Computed values

[r²SCAN] Au2Zn3 (Cmcm): electronic density of states N(E_F) with SO coupling = 0.23 per eV per atom
[PBEsol] Mg2Pb2SnS5 (R3m), (11-20) surface, 3.9 Å film: surface EA = 2.85 eV
[TM] Pb3Cd2Se5 (R-3m) (remark: doubtful: it includes the strain energy of another functional's geometry): ΔH_f = -0.53 eV per atom
[r²SCAN] Ca4Ag3Ga (Pmm2): average Bader charge of Ca = 1.34 e, average Bader charge of Ag = -1.35 e, average Bader charge of Ga = -1.32 e
[r²SCAN] Zr3Cu2Zn (Fd-3m): bulk modulus K = 118 GPa
[r2SCAN with HSE06 band edges] Hf7ZrO16 (P1), point defect F_O, 1a site at (0.19, 0.55, 0.4): (+1/0) donor level above the valence band = 5.07 eV, (+1/0) donor level below the conduction band = 0.83 eV
[r2SCAN+rVV10] C7H9Cl2GaN (C2/m): CBM effective mass = 11.00 m₀
[r²SCAN] Ca2PdIr3Ge2P2 (C2): mean bond length between the Ir site and its 4 nearest neighbours = 2.426 Å